{"formula": "Ni5 Pt1 Zn6", "sg": "Cmmm", "xc": "r²SCAN", "energy above the ground-state hull [meV/atom]": 9, "cohesive energy per atom [eV per atom]": 3.46, "electronic density of states at the Fermi level N(EF) [per eV per atom]": 0.26, "unrenormalised electronic heat capacity coefficient [mJ/(mol K²)]": 7.4, "crystal density [g/cm^3]": 10.12, "formation energy with SOC [eV per atom]": -0.307}
{"formula": "Al1 Mo1 Nb1 Ti1", "sg": "P4mm", "xc": "PBEsol+DMFT", "Sommerfeld coefficient γ [mJ/(mol K²)]": 4.340}